DFT results

[r2SCAN meta-GGA] Hf4Fe (I4/m): density of states within about 0.2 eV of the Fermi level = 0.952 states/eV per atom, spin polarisation near the Fermi level = 1.67 %, largest spin moment on one atom = 1.283 μB
[DFT-LDA] AlCuCa (I4/mmm): density of states within about 0.2 eV of the Fermi level = 0.371 states/eV per atom, energy relative to the P-62m structure = 19.32 meV/atom
[PBEsol+SOC] Fe2Co (P-3m1): density of states within about 0.2 eV of the Fermi level = 0.729 states/eV per atom, largest spin moment on one atom = 2.498 μB, largest orbital moment on one atom, in size = 0.082 μB
[GGA-PBEsol] Hg₂Mn₂STe₃ (R3m) (remark: not the ground state): density of states within about 0.2 eV of the Fermi level = 0.212 states/eV per atom, spin polarisation near the Fermi level = -22.07 %, largest spin moment on one atom = 4.179 μB
[GGA-PBEsol] Ge₃Sn₄C₃ (R3m): density of states within about 0.2 eV of the Fermi level = 0.316 states/eV per atom
[r2SCAN meta-GGA] BiY₄Mg₃(11-20) (R-3m), film 10.6 angstroms in thickness: density of states within about 0.2 eV of the Fermi level = 0.907 states/eV per atom
[r2SCAN meta-GGA] NiSc₃ (Cmcm), -1.5% equibiaxial strain in (001): density of states within about 0.2 eV of the Fermi level = 1.189 states/eV per atom, energy relative to the unstrained cell = 3.619 meV/atom, mean in-plane stress, positive in tension = -1.801 GPa
[SCAN+rVV10] TaMo (Cmmm): density of states within about 0.2 eV of the Fermi level = 0.664 states/eV per atom, mean Fermi velocity = 7.128 10⁵ m/s